According to PET-OMAD-S (machine-learned potential), Hf2TiS3 in P-62c has a transverse elastic wave velocity in the polycrystal of 3.431 km/s and an elastic Debye temperature θD of 448.9 K. At the r2SCAN+SOC level, La3In2Al in P-3m1 shows a cell volume per atom of 30.0 A^3/atom. At the r2SCAN+rVV10 level, UTeBr3 in P2/c shows a site-resolved magnetic moment (U) of 2.02 μB and a site-resolved magnetic moment (Te) of -0.09 μB. According to MACE-MPA-0+D3(BJ) (machine-learned potential), C6N6O3 in P6_3/m (at 4 GPa) has a lowest zone-center optical phonon frequency (negative if imaginary) of 78.10 cm⁻¹. According to DD-r2SCANH with spin-orbit coupling, Na2PdS2 in Cmc21 has a calculated band gap Eg of 2.31 eV. At the DFT-HSE06 level, a neutral Pd-site vacancy (V_{Pd}) (next to 12 Pd) in MnPd7 in Fm-3m (simulation box of 32 atoms) (remark: not the ground state) shows a mean density of states in a window of roughly ±0.4 eV centred on EF of 0.475 states/eV per atom, a spin polarization ratio near the Fermi energy of -63.86 % and a maximum local spin moment of 4.512 μB. According to DFT-r2SCAN, Sc6GeS3 in P2_1/m has a formation energy from the elements of -1.46 eV atom⁻¹. According to DFT-r2SCAN, B1 YP has a real part of the dielectric function at 633 nm of 7.9 and an ε″(633 nm) of 10.